DFT results

| Formula | Symmetry | Method | Result |
|---|---|---|---|
| CsSb4F13 | I-4 | DFT-r2SCAN | E_above_hull 0.0 meV per atom; cohesive energy per atom 3.83 eV atom⁻¹; calculated density 4.59 g/cm^3; spin-orbit-corrected formation energy per atom -2.577 eV atom⁻¹ |
| NaGdPo2 | R-3m | r2SCAN+rVV10 | E_above_hull 0.0 meV per atom; cohesive energy per atom 3.85 eV atom⁻¹; calculated density 7.34 g/cm^3; spin-orbit-corrected formation energy per atom -1.168 eV atom⁻¹ |
| SrTcN3 | C2/c | DFT-r2SCAN | E_above_hull 84 meV per atom; cohesive energy per atom 5.02 eV atom⁻¹; calculated density 4.56 g/cm^3 |
| Ba2(ClO2)4·7H2O | C2/c | r2SCAN+rVV10 | E_above_hull 135 meV per atom; cohesive energy per atom 3.48 eV atom⁻¹; calculated density 2.92 g/cm^3 |